Computed values

Within r2SCAN+rVV10, rhombohedral SnCaAsBr3 (R3m) is found to have a calculated band gap of 1.63 eV.
Within r2SCAN+rVV10, orthorhombic RhLaGe (Pmmn) is found to have a calculated band gap of 0.00 eV.
fluorite-type radium difluoride was studied in r2SCAN0, where its calculated band gap equals 9.03 eV.
rhombohedral Ba2NaAs (R-3m) was studied in HSE06, where its calculated band gap equals 0.00 eV.
Within PBE+D3(BJ), CaAl2Ge2 (P-3m1) is found to have a calculated band gap of 0.00 eV.
Within r2SCAN+rVV10, tetragonal Th2COCl2 (P-4m2) is found to have a calculated band gap of 1.16 eV.
rhombohedral VAgCl6 (R-3) was studied in r2SCAN+rVV10, where its calculated band gap equals 0.51 eV.
Within rev-vdW-DF2, ICl3 (P-1) is found to have a calculated band gap of 1.37 eV.